Computed values

| Formula | Symmetry | Case | Functional | Remark | Result |
|---|---|---|---|---|---|
| S (sulfur) | #2 | at 1 GPa | rev-vdW-DF2 | - | calculated minimum vertical band gap 1.972 eV |
| MoO<sub>3</sub> (molybdenum(VI) oxide) | #129 | - | PET-OMAD-S (machine-learned potential) | - | G<sub>Hill</sub> 66.99 GPa; modulus of elasticity (Hill average) 165.7 GPa; C<sub>11</sub> 272.0 GPa; C<sub>12</sub> 149.0 GPa; C<sub>13</sub> 64.72 GPa; C<sub>33</sub> 80.33 GPa |
| B<sub>2</sub>S<sub>3</sub> (boron sulfide) | #14 | - | r2SCAN+rVV10 | - | repeat distance per layer in the bulk 3.45 Å; shortest interatomic distance between layers 3.58 Å |
| Bi3In on amorphous HfO2 | - | - | r2SCAN with HSE06 band edges | a learned potential made the glass; doubtful | p-type SBH 3.771 eV |
| PuAgBa<sub>2</sub>O<sub>6</sub> | #12 | - | r2SCAN | - | magnetic moment 0.00 μB per atom |
| MoW<sub>2</sub>NbS<sub>8</sub> | #25 | - | r2SCAN+rVV10 | - | formation energy -1.00 eV/atom |
| GeTe2 | Ibam | - | r2SCAN+rVV10 | - | Ge–Te nearest-neighbor distance 2.61 Å |
| Rh<sub>3</sub>ScSi<sub>7</sub> | #167 | - | r2SCAN | - | density of electronic states at ε<sub>F</sub> 0.13 per eV per atom |